Simulation summary

murdochite-type Mg6MnO8; r2SCAN + SOC; magnetocrystalline anisotropy coefficient: -0.019 MJ/m³; E_MAE: -0.017 meV per magnetic atom
Fe3Ir (P6_3/mmc, No. 194), +1.5% (0001) biaxial strain; PBEsol+DMFT; largest long-lived d-shell local moment in the paramagnetic state: 0.488 Bohr magnetons; maximum instantaneous local moment of a d shell: 1.933 Bohr magnetons; m*/m_band: 1.616
CrSO4·5H2O (P-1); r2SCAN+U+rVV10; E_hull: 45 meV atom⁻¹; calculated density: 2.19 g/cc
YAuAl (Pnma, No. 62); PBEsol; mean density of states in a window of roughly ±0.4 eV centred on EF: 0.547 states/eV per atom
Cu2Sn3 (P6_3/mmc, No. 194); r2SCAN; bulk modulus K: 78 GPa
TiNbAu (P4/nmm, No. 129); r2SCAN; stiffness coefficient c11: 218 GPa; stiffness coefficient c12: 118 GPa; stiffness coefficient c13: 133 GPa; stiffness coefficient c33: 233 GPa; stiffness coefficient c44: 50.5 GPa; stiffness coefficient c66: 74.0 GPa
In2Au4BiSb (Amm2, No. 38), +1.6% uniaxial strain parallel to [010]; r2SCAN; first-shell In bond distance (max.): 3.254 Å; average transverse strain: -0.662 %
AgAu4Zn2Al (R-3m, No. 166); r2SCAN; atomic volume: 16.2 Å3/atom